Calculated properties

monoclinic ZrO2 (P21/c), Al on Zr's site next to Mg on Zr's site; HSE06 (remark: the host may rearrange around Al_Zr–Mg_Zr(0)); defect magnetic moment μ in the q = 0 state 1 Bohr magnetons
4H-SiC (P63mc), Be on Si's site next to Sc on Si's site; HSE06 (remark: Be_Si–Sc_Si can rearrange into a lower defect); defect magnetic moment μ in the q = 0 state 1 Bohr magnetons; defect magnetic moment μ in the q = -1 state 0 Bohr magnetons; defect magnetic moment μ in the q = -2 state 1 Bohr magnetons; defect magnetic moment μ in the q = -3 state 0 Bohr magnetons
o-HfO$_2$ (Pca2$_1$, #29), O self-interstitial (O$_\text{i}$); HSE06 (remark: the host may rearrange around O_i(+2)); defect magnetic moment μ in the q = +2 state 0 Bohr magnetons
2H-MoS2 (P63/mmc), W on Mo's site next to interstitial H; HSE06; defect magnetic moment μ in the q = +1 state 0 Bohr magnetons; defect magnetic moment μ in the q = 0 state 1 Bohr magnetons; defect magnetic moment μ in the q = -1 state 0 Bohr magnetons